MACE-MPA-0 (machine-learned potential) run on Rh5SiGe2 in Pmc21 finished: volume of the unit cell (16 atoms) = 225.6 Å³